Calculated properties

Q: What does r2SCAN give for Al<sub>2</sub>Zr<sub>6</sub>S (P2<sub>1</sub>/c)?
A: The partial DOS of Zr 4d states at E<sub>F</sub> per eV and Zr atom is 1.08, the partial DOS of Al 3p states at E<sub>F</sub> per eV and Al atom is 0.29 and the partial DOS of S 3p states at E<sub>F</sub> per eV and S atom is 0.064.

Q: What does r²SCAN+rVV10 give for Mn<sub>2</sub>Rb<sub>3</sub>S<sub>4</sub> (C2/c)?
A: The partial DOS of Mn 3d states at E<sub>F</sub> per eV and Mn atom is 0.58 and the partial DOS of S 3p states at E<sub>F</sub> per eV and S atom is 0.50.

Task: estimate the r2SCAN result for Sn<sub>2</sub>Ca<sub>7</sub>GeN<sub>2</sub> (Cmmm).
Answer: partial DOS of Ca 3d states at E<sub>F</sub> per eV and Ca atom 0.043, partial DOS of Sn 5s states at E<sub>F</sub> per eV and Sn atom 0.040, partial DOS of Sn 5p states at E<sub>F</sub> per eV and Sn atom 0.19, partial DOS of Ge 4s states at E<sub>F</sub> per eV and Ge atom 0.005, partial DOS of Ge 4p states at E<sub>F</sub> per eV and Ge atom 0.032 and partial DOS of N 2p states at E<sub>F</sub> per eV and N atom 0.020

Q: What does r2SCAN give for SnNbMg<sub>14</sub> (Amm2)?
A: The partial DOS of Nb 4d states at E<sub>F</sub> per eV and Nb atom is 1.15, the partial DOS of Sn 5s states at E<sub>F</sub> per eV and Sn atom is 0.030 and the partial DOS of Sn 5p states at E<sub>F</sub> per eV and Sn atom is 0.27.

Q: What does r2SCAN give for PdMnCaAs<sub>2</sub> (I-4m2)?
A: The partial DOS of Ca 3d states at E<sub>F</sub> per eV and Ca atom is 0.18, the partial DOS of Mn 3d states at E<sub>F</sub> per eV and Mn atom is 0.52, the partial DOS of Pd 4d states at E<sub>F</sub> per eV and Pd atom is 0.36, the partial DOS of As 4s states at E<sub>F</sub> per eV and As atom is 0.050 and the partial DOS of As 4p states at E<sub>F</sub> per eV and As atom is 0.44.

Q: What does r2SCAN give for Zn<sub>3</sub>Rh (Pm-3m)?
A: The partial DOS of Rh 4d states at E<sub>F</sub> per eV and Rh atom is 0.72 and the partial DOS of Zn 3d states at E<sub>F</sub> per eV and Zn atom is 0.016.

Q: What does r2SCAN give for InNb<sub>12</sub>Sb<sub>3</sub> (Pmmm)?
A: The partial DOS of Nb 4d states at E<sub>F</sub> per eV and Nb atom is 1.21, the partial DOS of In 5s states at E<sub>F</sub> per eV and In atom is 0.032, the partial DOS of In 5p states at E<sub>F</sub> per eV and In atom is 0.44, the partial DOS of Sb 5s states at E<sub>F</sub> per eV and Sb atom is 0.022 and the partial DOS of Sb 5p states at E<sub>F</sub> per eV and Sb atom is 0.14.

Task: estimate the r2SCAN result for Zn<sub>2</sub>Cu<sub>2</sub>Ni<sub>5</sub> (C2/m).
Answer: partial DOS of Ni 3d states at E<sub>F</sub> per eV and Ni atom 1.09, partial DOS of Cu 3d states at E<sub>F</sub> per eV and Cu atom 0.18 and partial DOS of Zn 3d states at E<sub>F</sub> per eV and Zn atom 0.014

Task: estimate the r2SCAN result for GaAu<sub>6</sub>AgSr<sub>2</sub> (C2/m).
Answer: partial DOS of Sr 4d states at E<sub>F</sub> per eV and Sr atom 0.36, partial DOS of Ag 4d states at E<sub>F</sub> per eV and Ag atom 0.050, partial DOS of Au 5d states at E<sub>F</sub> per eV and Au atom 0.074, partial DOS of Ga 4s states at E<sub>F</sub> per eV and Ga atom 0.12 and partial DOS of Ga 4p states at E<sub>F</sub> per eV and Ga atom 0.44

Task: estimate the r2SCAN result for Pd<sub>14</sub>MgSb (P4/mmm).
Answer: partial DOS of Pd 4d states at E<sub>F</sub> per eV and Pd atom 1.07, partial DOS of Sb 5s states at E<sub>F</sub> per eV and Sb atom 0.098 and partial DOS of Sb 5p states at E<sub>F</sub> per eV and Sb atom 0.33

Task: estimate the r2SCAN result for CeEuPt2Ge4 (Amm2).
Answer: partial DOS of Ge 4p states at E<sub>F</sub> per eV and Ge atom 0.28

Task: estimate the r²SCAN+rVV10 result for VSbSe (C2/m).
Answer: partial DOS of V 3d states at E<sub>F</sub> per eV and V atom 0.83, partial DOS of Sb 5s states at E<sub>F</sub> per eV and Sb atom 0.006, partial DOS of Sb 5p states at E<sub>F</sub> per eV and Sb atom 0.21 and partial DOS of Se 4p states at E<sub>F</sub> per eV and Se atom 0.071

Task: estimate the r2SCAN result for Fe4Co3 (I4/mmm).
Answer: partial DOS of Fe 3d states at E<sub>F</sub> per eV and Fe atom 0.37 and partial DOS of Co 3d states at E<sub>F</sub> per eV and Co atom 0.15

Q: What does r2SCAN give for YGa2Al2 (I4/mmm)?
A: The partial DOS of Y 4d states at E<sub>F</sub> per eV and Y atom is 0.72, the partial DOS of Ga 4s states at E<sub>F</sub> per eV and Ga atom is 0.088, the partial DOS of Ga 4p states at E<sub>F</sub> per eV and Ga atom is 0.34 and the partial DOS of Al 3p states at E<sub>F</sub> per eV and Al atom is 0.14.

Q: What does r2SCAN give for TiCoP (Pnma)?
A: The partial DOS of Ti 3d states at E<sub>F</sub> per eV and Ti atom is 0.20, the partial DOS of Co 3d states at E<sub>F</sub> per eV and Co atom is 0.27 and the partial DOS of P 3p states at E<sub>F</sub> per eV and P atom is 0.028.

Task: estimate the r2SCAN result for Al<sub>2</sub>IrTi<sub>8</sub> (Immm).
Answer: partial DOS of Ti 3d states at E<sub>F</sub> per eV and Ti atom 0.89, partial DOS of Ir 5d states at E<sub>F</sub> per eV and Ir atom 0.17 and partial DOS of Al 3p states at E<sub>F</sub> per eV and Al atom 0.21

Q: What does r2SCAN give for MgNi14Cu (Amm2)?
A: The partial DOS of Ni 3d states at E<sub>F</sub> per eV and Ni atom is 1.04 and the partial DOS of Cu 3d states at E<sub>F</sub> per eV and Cu atom is 0.21.

Q: What does r2SCAN give for Zn<sub>8</sub>AuCa<sub>3</sub> (R3m)?
A: The partial DOS of Ca 3d states at E<sub>F</sub> per eV and Ca atom is 0.52, the partial DOS of Au 5d states at E<sub>F</sub> per eV and Au atom is 0.059 and the partial DOS of Zn 3d states at E<sub>F</sub> per eV and Zn atom is 0.008.

Q: What does r²SCAN+rVV10 give for CoCr3Te8 (C2/m)?
A: The partial DOS of Co 3d states at E<sub>F</sub> per eV and Co atom is 0.82, the partial DOS of Cr 3d states at E<sub>F</sub> per eV and Cr atom is 0.31, the partial DOS of Te 5s states at E<sub>F</sub> per eV and Te atom is 0.011 and the partial DOS of Te 5p states at E<sub>F</sub> per eV and Te atom is 0.47.

Q: What does r2SCAN give for SnSc<sub>3</sub>O (P4/mbm)?
A: The partial DOS of Sc 3d states at E<sub>F</sub> per eV and Sc atom is 0.88, the partial DOS of Sn 5s states at E<sub>F</sub> per eV and Sn atom is 0.015, the partial DOS of Sn 5p states at E<sub>F</sub> per eV and Sn atom is 0.12 and the partial DOS of O 2p states at E<sub>F</sub> per eV and O atom is 0.032.

Q: What does r2SCAN give for Mo<sub>2</sub>NbTa<sub>2</sub> (C2/m)?
A: The partial DOS of Ta 5d states at E<sub>F</sub> per eV and Ta atom is 0.75, the partial DOS of Nb 4d states at E<sub>F</sub> per eV and Nb atom is 0.69 and the partial DOS of Mo 4d states at E<sub>F</sub> per eV and Mo atom is 0.42.

Task: estimate the r²SCAN+rVV10 result for Ta2Se3S (P-6m2).
Answer: partial DOS of Ta 5d states at E<sub>F</sub> per eV and Ta atom 0.94, partial DOS of Se 4p states at E<sub>F</sub> per eV and Se atom 0.13 and partial DOS of S 3p states at E<sub>F</sub> per eV and S atom 0.14

Task: estimate the r2SCAN result for Sn<sub>6</sub>Ni<sub>6</sub>Sr (Immm).
Answer: partial DOS of Sr 4d states at E<sub>F</sub> per eV and Sr atom 0.57, partial DOS of Ni 3d states at E<sub>F</sub> per eV and Ni atom 0.75, partial DOS of Sn 5s states at E<sub>F</sub> per eV and Sn atom 0.070 and partial DOS of Sn 5p states at E<sub>F</sub> per eV and Sn atom 0.32

Q: What does r2SCAN give for Zn<sub>4</sub>Ni<sub>2</sub>La (P4<sub>2</sub>/mnm)?
A: The partial DOS of La 5d states at E<sub>F</sub> per eV and La atom is 0.97, the partial DOS of La 4f states at E<sub>F</sub> per eV and La atom is 0.080, the partial DOS of Ni 3d states at E<sub>F</sub> per eV and Ni atom is 0.39 and the partial DOS of Zn 3d states at E<sub>F</sub> per eV and Zn atom is 0.010.